Simulation summary

According to PBE, monoclinic Al₂InN₅Sc₂ [C2/m, No. 12] has a unit cell volume (20 atoms) of 212.3 Å³. According to AM05, hexagonal NW [P6₃/mmc, No. 194] has a cell volume V of 79.78 Å³ and a number of atoms in the cell of 8. At the r2SCAN level, monoclinic F₁₄Mg₃Zr₂ [C2/m, No. 12] shows a unit-cell volume of 663.5 Å³ and a number of formula units Z of 2. At the r2SCAN level, trigonal C₂GeSi [P3m1, No. 156] shows a unit cell volume of 99.78 Å³ and a number of formula units Z of 2. At the HSE06 level, tetragonal Cu₂PtSc [P4/mmm, No. 123] shows a unit-cell volume of 59.99 Å³, a number of formula units Z of 1 and a volume per atom of 15.00 Å³. According to PBEsol, monoclinic Al₆Co₅Pd [C2/m, No. 12] has a volume of the unit cell of 282.4 Å³ and a number of atoms in the cell of 24. At the PBE level, orthorhombic Pr₃Zn₁₁ [Immm, No. 71] shows a cell volume of 539.3 Å³ and a number of atoms in the cell of 28. According to PET-OMAD-S (machine-learned potential), tetragonal AlGaSe₅ [I-4, No. 82] has a volume of the conventional unit cell (Z = 2) of 331.1 Å³ and a volume per atom of 23.65 Å³.